PET-MAD, harmonic (on a structure that the potential relaxed and DFT didn't) predicts that Cs₂Zn₃N₂S (#9) has a MLIP-predicted lowest ω_opt(Γ) (< 0 if imaginary) of 29 cm-1, an ω_max(Γ) (MLIP, no LO-TO splitting) of 688 cm-1, a lowest vibrational wavenumber among modes that double the unit cell (machine-learned force field, negative when imaginary) of 15 cm-1, a MLIP minimum phonon frequency ω_min (negative if imaginary, otherwise 0) of 0 cm-1, a maximum phonon frequency (machine-learning potential) of 691 cm-1 and a mean phonon frequency ⟨ω⟩ (MLIP) of 222 cm-1.
WC predicts that boron monophosphide (#225) has a formation energy of 0.6 eV/atom. Experiment gives BP (cubic, F-43m) a formation enthalpy of -115.5 kJ/mol (298 K).